DFT results

Cl6CsK2Rh in R-3, under 6 GPa pressure
functional: HSE06
calculated band gap: 3.63 eV

Ag2HfSSe2 in C2/m
functional: OFR2
formation energy: -0.77 eV per atom

amorphous germanium-tellurium-selenium (20 at.% Ge, 60 at.% Te and 20 at.% Se)
functional: r2SCAN with HSE06's shift
remark: a learned potential made the glass
refractive index at 1550 nm: 3.909

Br8ClPa2 in C2/m
functional: r2SCAN+rVV10
electrons per atom (filled shells, Pa 6d): 2.4
electrons per atom (filled shells, Pa 5f): 1.7
band centre from the valence band top (filled shells, Pa 5f): -2.04 eV
electrons per atom (filled shells, Br 4p): 5.1
band centre from the valence band top (filled shells, Br 4p): -3.14 eV
electrons per atom (filled shells, Cl 3p): 5.3